{"compound": "Cu6Mn13Al5Te24", "space_group": "C222", "method": "r2SCAN+rVV10, at 300 K with vibrations", "equilibrium volume at 300 K (r2SCAN + phonons) [Å^3/atom]": 29.03}
{"compound": "La4PdTe3", "space_group": "P2/c, No. 13", "method": "HSE06", "calculated energy band gap [eV]": 0.00}